Computed values

Compound; Space group; Theory; Energy above hull [meV/atom]; Cohesive energy [eV/atom]; States at Fermi level [per eV per atom]; Unenhanced Sommerfeld coefficient [mJ/(mol K²)]; Density [g/cm³]
La2NiGe3; P6/mmm; DFT (r2SCAN); 0.0; 4.90; 0.41; 5.82; 6.90
1T-vanadium disulfide (VS2); -; r2SCAN+rVV10; 27; 4.73; 0.15; 1.08; 3.62